DFT results

According to DFT (r2SCAN), As3 Ca4 Pd4 in C2/c has a volume of 20.2 A^3/atom.
According to DFT (r2SCAN), Ge1 Sb4 Se7 in P3̄m1 (remark: doubtful: it includes the strain energy of another functional's geometry) has an E_f of -0.25 eV atom⁻¹.
According to hybrid DFT (HSE06), the N_O-S_O associate in B4 ZnO (remark: N_O–S_O can rearrange into a lower defect) has a net spin magnetic moment m_s at defect charge +3 of 0 Bohr magnetons, a net spin magnetic moment m_s at defect charge +2 of 1 Bohr magnetons, a net spin magnetic moment m_s at defect charge +1 of 0 Bohr magnetons, a net spin magnetic moment m_s at defect charge 0 of 1 Bohr magnetons and a net spin magnetic moment m_s at defect charge -1 of 0 Bohr magnetons.
According to DFT (r2SCAN), O12 Y4 Zr3 in P1 has an elastic shear modulus of 79.3 GPa, a Young's modulus E of 207 GPa, a Poisson's ratio (μ) of 0.30, a ρ_calc of 5.48 g/cm^3, a bulk modulus B of 174 GPa and an elastic anisotropy (universal index) of 0.30.